## AlB2-type YB2 (space group P6/mmm), at 12 GPa
PET-OMAD-S (machine-learned potential) results
Voigt–Reuss–Hill shear modulus: 160.1 GPa
E_VRH: 377.2 GPa
elastic stiffness constant C11: 392.9 GPa
elastic stiffness constant C12: 84.10 GPa
elastic stiffness constant C13: 108.7 GPa
elastic stiffness constant C33: 369.8 GPa

## L12 Pb3Na
DFT (r2SCAN) results
ΔHf: -0.16 eV atom⁻¹